Calculated properties

compound	symmetry	method	result	experiment
Sr3Ga2Sn4	C2/m	r2SCAN meta-GGA	ΔE_hull 45 meV/atom; cohesive energy (E_coh) 3.26 eV/atom; DOS(E_F) 0.12 per eV per atom; unenhanced Sommerfeld coefficient γ 2.43 mJ/(mol K²); D_calc 5.46 g/cc; formation energy with SOC -0.580 eV/atom	-
F₈Np₂Tl	C2/m	r2SCAN meta-GGA	ΔE_hull 12 meV/atom; cohesive energy (E_coh) 5.34 eV/atom; DOS(E_F) 0.78 per eV per atom; unenhanced Sommerfeld coefficient γ 20.2 mJ/(mol K²); D_calc 7.91 g/cc; formation energy with SOC -3.683 eV/atom	-
Mg2Ru2Sn	P4/mbm	r2SCAN meta-GGA	ΔE_hull 86 meV/atom; cohesive energy (E_coh) 3.94 eV/atom; DOS(E_F) 0.56 per eV per atom; unenhanced Sommerfeld coefficient γ 6.60 mJ/(mol K²); D_calc 6.72 g/cc; formation energy with SOC -0.088 eV/atom	-
GeNiRuZn	F4̄3m	r2SCAN meta-GGA	ΔE_hull 89 meV/atom; cohesive energy (E_coh) 4.25 eV/atom; DOS(E_F) 0.45 per eV per atom; unenhanced Sommerfeld coefficient γ 4.28 mJ/(mol K²); D_calc 9.78 g/cc	-
SnTe₄V₂	C2/m	PBEsol+DMFT	Sommerfeld coefficient γ 17.010 mJ/(mol K²)	-
rock-salt MnO	Fm-3m	r²SCAN+U	isochoric heat capacity C_V at T = 50 K 5.8 J/(mol K); isochoric heat capacity C_V at T = 100 K 19.8 J/(mol K); isochoric heat capacity C_V at T = 200 K 36.6 J/(mol K); isochoric heat capacity C_V at T = 298 K 42.8 J/(mol K); isochoric heat capacity C_V at T = 600 K 48.0 J/(mol K); isochoric heat capacity C_V at T = 1000 K 49.2 J/(mol K)	heat capacity 45.4 J/(mol K) (298 K)
AgAuGa	P6̄m2	r2SCAN meta-GGA	ΔE_hull 54 meV/atom; cohesive energy (E_coh) 3.14 eV/atom; DOS(E_F) 0.30 per eV per atom; unenhanced Sommerfeld coefficient γ 2.16 mJ/(mol K²); D_calc 12.06 g/cc; formation energy with SOC -0.103 eV/atom	-
C₂Na₃O₆	Pnnm	r2SCAN meta-GGA	ΔE_hull 37 meV/atom; cohesive energy (E_coh) 4.92 eV/atom; DOS(E_F) 0.46 per eV per atom; unenhanced Sommerfeld coefficient γ 12.0 mJ/(mol K²); D_calc 2.33 g/cc	-
CoGa₆Ni₅	Immm	r2SCAN meta-GGA	ΔE_hull 47 meV/atom; cohesive energy (E_coh) 4.08 eV/atom; DOS(E_F) 0.37 per eV per atom; unenhanced Sommerfeld coefficient γ 10.4 mJ/(mol K²); D_calc 8.94 g/cc	-
antiperovskite CSc₃Sn	-	r2SCAN meta-GGA	vibrational entropy S_vib at T = 50 K 7.5 J/(mol K); vibrational entropy S_vib at T = 100 K 34.5 J/(mol K); vibrational entropy S_vib at T = 200 K 87.5 J/(mol K); vibrational entropy S_vib at T = 298 K 127.5 J/(mol K); vibrational entropy S_vib at T = 600 K 208.0 J/(mol K); vibrational entropy S_vib at T = 1000 K 270.0 J/(mol K)	-
Ag₂CaF₈Tl	P2/m	r2SCAN meta-GGA	ΔE_hull 29 meV/atom; cohesive energy (E_coh) 3.65 eV/atom; DOS(E_F) 0.30 per eV per atom; unenhanced Sommerfeld coefficient γ 8.5 mJ/(mol K²); D_calc 6.17 g/cc; formation energy with SOC -2.233 eV/atom	-
NdZn₁₁	I4₁/amd	ab initio molecular dynamics (r²SCAN, at a learned potential's melting point)	latent heat of melting from ab initio MD 178 kJ/mol; (V_liquid − V_solid)/V_solid at T_m 7.7 %; mean atomic volume of the crystal at the computed melting point from first-principles molecular dynamics 16.72 Å3/atom; AIMD liquid density at the calculated melting point 6.63 g/cc; liquid-phase diffusion constant ⟨D⟩ averaged over all atoms at the computed melting point, from DFT-MD 1.7 10⁻⁵ cm²/s; AIMD density of states at the Fermi level of the liquid at the calculated melting point 0.33 per eV and atom	-